Calculated properties

We ran r²SCAN + spin-orbit coupling on Pt6SnV in P4/mmm, No. 123 and found that its orbital moment μ_L of V for spins parallel to the c axis is 0.045 μB and its V orbital moment for magnetization along the a axis is 0.055 μB.

We ran r²SCAN + spin-orbit coupling on CrIr6Mn in P4/mmm, No. 123 and found that its orbital moment μ_L of Cr for spins parallel to the c axis is 0.063 μB, its orbital moment μ_L of Mn for spins parallel to the c axis is 0.100 μB, its Cr orbital moment for magnetization along the a axis is 0.081 μB and its Mn orbital moment for magnetization along the a axis is 0.081 μB.

When Mn6P4Sc in P-6m2, No. 187 is calculated with r²SCAN + spin-orbit coupling, the Sc orbital moment for magnetization along the a axis is 0.001 μB.

We ran r²SCAN + spin-orbit coupling on SbTe4V in C2/m, No. 12 and found that its V orbital moment for magnetization along [0.52 0 1] is -0.026 μB and its V orbital moment for magnetization along the b axis is -0.035 μB.

We ran r²SCAN + spin-orbit coupling on pyrochlore Mn2O7Y2 and found that its Mn orbital moment for magnetization along the a axis is -0.016 μB.

When Cr3Rh4Si in I4/mmm is calculated with r²SCAN + spin-orbit coupling, the orbital moment μ_L of Rh for spins parallel to the c axis is 0.007 μB and the Rh orbital moment for magnetization along the a axis is 0.007 μB.

When Co2PdTi2 in P4/mbm, No. 127 is calculated with r²SCAN + spin-orbit coupling, the orbital moment μ_L of Ti for spins parallel to the c axis is 0.003 μB, the Ti orbital moment for magnetization along the a axis is -0.001 μB and the Co orbital moment for magnetization along the a axis is 0.037 μB.

We ran r²SCAN + spin-orbit coupling on AlNi2Pt in P4/mmm, No. 123 and found that its orbital moment μ_L of Pt for spins parallel to the c axis is 0.020 μB and its Pt orbital moment for magnetization along the a axis is 0.036 μB.

We ran r²SCAN + spin-orbit coupling on NiCoVS4 in Imma and found that its orbital moment μ_L of Co for spins parallel to the c axis is 0.025 μB, its orbital moment μ_L of V for spins parallel to the c axis is -0.017 μB, its Co orbital moment for magnetization along the a axis is 0.020 μB and its V orbital moment for magnetization along the a axis is -0.022 μB.

When AuFe2Ni6 in C2/m, No. 12 is calculated with r²SCAN + spin-orbit coupling, the Au orbital moment for magnetization along the b axis is 0.034 μB.

When tetragonal CrB in I41/amd is calculated with r²SCAN + spin-orbit coupling, the μ_orb of Cr (spins ∥ [1 −1 0]) is -0.004 μB.

When CoGa4Pd2Y in R-3m, No. 166 is calculated with r²SCAN + spin-orbit coupling, the Co orbital moment for magnetization along the a axis is 0.063 μB.

We ran r²SCAN + spin-orbit coupling on CoPt2Rh9 in P4/mmm, No. 123 and found that its orbital moment μ_L of Co for spins parallel to the c axis is 0.058 μB, its orbital moment μ_L of Pt for spins parallel to the c axis is -0.003 μB and its Pt orbital moment for magnetization along the a axis is -0.013 μB.

When IrNi2Pt2 in R-3m, No. 166 is calculated with r²SCAN + spin-orbit coupling, the orbital moment μ_L of Ni for spins parallel to the c axis is 0.061 μB.

When Co2PdV2 in P4/mbm, No. 127 is calculated with r²SCAN + spin-orbit coupling, the orbital moment μ_L of V for spins parallel to the c axis is 0.003 μB and the V orbital moment for magnetization along the a axis is 0.001 μB.

We ran r²SCAN + spin-orbit coupling on CoFeZr2 in P4/mmm, No. 123 and found that its orbital moment μ_L of Co for spins parallel to the c axis is 0.050 μB and its Co orbital moment for magnetization along the a axis is 0.049 μB.

When CoFe3 in Pmma, No. 51 is calculated with r²SCAN + spin-orbit coupling, the Co orbital moment for magnetization along the a axis is 0.066 μB and the orbital moment μ_L of Co for spins parallel to the c axis is 0.064 μB.

When La6MnBi2 in P-62m is calculated with r²SCAN + spin-orbit coupling, the Mn orbital moment for magnetization along the a axis is -0.014 μB.

When NbVIrPt in Pmmm is calculated with r²SCAN + spin-orbit coupling, the orbital moment μ_L of V for spins parallel to the c axis is 0.007 μB and the V orbital moment for magnetization along the b axis is 0.002 μB.

We ran r²SCAN + spin-orbit coupling on Y2ZrFe9 in R-3m and found that its orbital moment μ_L of Y for spins parallel to the c axis is -0.005 μB.

We ran r²SCAN + spin-orbit coupling on CrGaHfRu in F-43m, No. 216 and found that its Hf orbital moment for magnetization along the a axis is -0.017 μB, its Cr orbital moment for magnetization along the a axis is -0.041 μB and its Ru orbital moment for magnetization along the a axis is 0.010 μB.

We ran r²SCAN + spin-orbit coupling on As2Na2V in Ibam, No. 72 and found that its orbital moment μ_L of V for spins parallel to the c axis is -0.037 μB.

We ran r²SCAN + spin-orbit coupling on CrIr3Na4S8 in R-3m, No. 166 and found that its Ir orbital moment for magnetization along the a axis is -0.005 μB.

When AuCo4Ti5 in P4/mmm, No. 123 is calculated with r²SCAN + spin-orbit coupling, the orbital moment μ_L of Au for spins parallel to the c axis is 0.009 μB.

When CoCuSc4 in P4/mmm, No. 123 is calculated with r²SCAN + spin-orbit coupling, the orbital moment μ_L of Co for spins parallel to the c axis is 0.043 μB and the Co orbital moment for magnetization along the a axis is 0.045 μB.

When Rh2SnV in I4/mmm, No. 139 is calculated with r²SCAN + spin-orbit coupling, the orbital moment μ_L of V for spins parallel to the c axis is -0.018 μB and the V orbital moment for magnetization along the a axis is -0.003 μB.

We ran r²SCAN + spin-orbit coupling on CrIrLaO6 in P-31c, No. 163 and found that its orbital moment μ_L of Cr for spins parallel to the c axis is -0.085 μB and its μ_orb of Cr (spins ∥ [1 −1 0]) is -0.050 μB.

When Fe5Ni in Cmmm, No. 65 is calculated with r²SCAN + spin-orbit coupling, the Ni orbital moment for magnetization along the b axis is 0.061 μB and the Ni orbital moment for magnetization along the a axis is 0.064 μB.

When CrVZn4 in F-43m, No. 216 is calculated with r²SCAN + spin-orbit coupling, the V orbital moment for magnetization along the a axis is -0.038 μB and the Cr orbital moment for magnetization along the a axis is -0.019 μB.

When CrGaO6Pd in P4_2nm, No. 102 is calculated with r²SCAN + spin-orbit coupling, the orbital moment μ_L of Cr for spins parallel to the c axis is -0.026 μB and the Cr orbital moment for magnetization along the a axis is -0.020 μB.